Computed values

monolayer WSe2 on TaS2 by r²SCAN+rVV10 → unrelaxed separation energy per unit area 0.374 J/m2, interlayer distance 3.18 Å, work function Φ of the contact 6.13 eV, vacuum level with the sheet relative to that without it -0.729 eV
monolayer TiS3 on Ti(0001) by r²SCAN+rVV10 (remark: the sheet didn't stay whole) → unrelaxed separation energy per unit area 6.853 J/m2, interlayer distance 1.66 Å, work function Φ of the contact 4.676 eV, vacuum level with the sheet relative to that without it 0.178 eV
Fe (110)/monolayer HfS₂ junction by r²SCAN+rVV10 → unrelaxed separation energy per unit area 1.62 J/m2, interlayer distance 1.95 Å, work function Φ of the contact 5.04 eV, vacuum level with the sheet relative to that without it 0.00400 eV
monolayer SnS2 on Ti(10-11) by r²SCAN+rVV10 (remark: the sheet didn't stay whole) → unrelaxed separation energy per unit area 9.514 J/m2, interlayer distance 0.988 Å, work function Φ of the contact 4.126 eV, vacuum level with the sheet relative to that without it 1.397 eV
WSi₂ (110)/monolayer GaTe junction by r²SCAN+rVV10 → unrelaxed separation energy per unit area 0.896 J/m2, interlayer distance 2.733 Å, work function Φ of the contact 4.259 eV
AuIn₂ (111)/monolayer HfSe₂ junction by r²SCAN+rVV10 → unrelaxed separation energy per unit area 0.453 J/m2, interlayer distance 2.753 Å, work function Φ of the contact 4.180 eV, vacuum level with the sheet relative to that without it 0.736 eV
monolayer GeS on Pd(100) by r²SCAN+rVV10 (remark: the sheet didn't stay whole) → unrelaxed separation energy per unit area 3.173 J/m2, interlayer distance 1.75 Å, work function Φ of the contact 5.170 eV, vacuum level with the sheet relative to that without it -0.844 eV
Ni (110)/monolayer SnS junction by r²SCAN+rVV10 (remark: the sheet didn't stay whole) → unrelaxed separation energy per unit area 3.00 J/m2, interlayer distance 1.40 Å, work function Φ of the contact 4.39 eV, vacuum level with the sheet relative to that without it -0.528 eV
In (101)/monolayer α-In₂Se₃ (tetrahedral In down) junction by r²SCAN+rVV10 → unrelaxed separation energy per unit area 0.333 J/m2, interlayer distance 3.29 Å, work function Φ of the contact 3.96 eV, vacuum level with the sheet relative to that without it 1.56 eV
Pb (111)/monolayer Bi₂Te₃ junction by r²SCAN+rVV10 → unrelaxed separation energy per unit area 0.421 J/m2, interlayer distance 3.273 Å, work function Φ of the contact 3.835 eV, vacuum level with the sheet relative to that without it 0.419 eV
monolayer BiOCl on TiN(100) by r²SCAN+rVV10 → unrelaxed separation energy per unit area 0.542 J/m2, interlayer distance 2.897 Å, work function Φ of the contact 2.890 eV, vacuum level with the sheet relative to that without it 1.201 eV
ZrSiTe/monolayer antimonene junction by r²SCAN+rVV10 → unrelaxed separation energy per unit area 0.259 J/m2, interlayer distance 3.582 Å, work function Φ of the contact 4.890 eV, vacuum level with the sheet relative to that without it -0.028 eV
monolayer SnS2 on NiTe2 by r²SCAN+rVV10 → unrelaxed separation energy per unit area 0.272 J/m2, interlayer distance 3.351 Å, work function Φ of the contact 4.641 eV, vacuum level with the sheet relative to that without it 0.576 eV
monolayer MoSSe (S side down) on Sb(0001) by r²SCAN+rVV10 → unrelaxed separation energy per unit area 0.265 J/m2, interlayer distance 3.379 Å, work function Φ of the contact 4.209 eV, vacuum level with the sheet relative to that without it -0.351 eV
Ti (101̄1)/monolayer ZrSe₃ junction by r²SCAN+rVV10 (remark: the sheet didn't stay whole) → unrelaxed separation energy per unit area 5.43 J/m2, interlayer distance 1.76 Å, work function Φ of the contact 4.18 eV, vacuum level with the sheet relative to that without it 1.23 eV
monolayer WS2 on Ni(100) by r²SCAN+rVV10 → unrelaxed separation energy per unit area 1.50 J/m2, interlayer distance 2.03 Å, work function Φ of the contact 5.07 eV, vacuum level with the sheet relative to that without it -0.434 eV
Al (111)/monolayer WSSe (Se side down) junction by r²SCAN+rVV10 → unrelaxed separation energy per unit area 0.366 J/m2, interlayer distance 3.46 Å, work function Φ of the contact 4.182 eV, vacuum level with the sheet relative to that without it 0.714 eV
monolayer GeS on IrO2(110) by r²SCAN+rVV10 (remark: the sheet didn't stay whole) → unrelaxed separation energy per unit area 2.91 J/m2, interlayer distance 1.34 Å, work function Φ of the contact 5.98 eV, vacuum level with the sheet relative to that without it -1.24 eV
monolayer h-BN on Rh(110) by r²SCAN+rVV10 → unrelaxed separation energy per unit area 0.949 J/m2, interlayer distance 2.442 Å, work function Φ of the contact 4.499 eV
VTe₂/monolayer PbI₂ junction by r²SCAN+rVV10 → unrelaxed separation energy per unit area 0.196 J/m2, interlayer distance 3.779 Å, work function Φ of the contact 4.828 eV, vacuum level with the sheet relative to that without it -0.073 eV
monolayer Sb2Te3 on NiTe2 by r²SCAN+rVV10 → unrelaxed separation energy per unit area 0.316 J/m2, interlayer distance 3.374 Å, work function Φ of the contact 4.655 eV, vacuum level with the sheet relative to that without it -0.139 eV
monolayer MoSe2 on TaS2 by r²SCAN+rVV10 → unrelaxed separation energy per unit area 0.367 J/m2, interlayer distance 3.16 Å, work function Φ of the contact 6.13 eV, vacuum level with the sheet relative to that without it -0.546 eV
NiTe₂/monolayer MoSi₂N₄ junction by r²SCAN+rVV10 → unrelaxed separation energy per unit area 0.286 J/m2, interlayer distance 3.559 Å, work function Φ of the contact 4.669 eV, vacuum level with the sheet relative to that without it -0.219 eV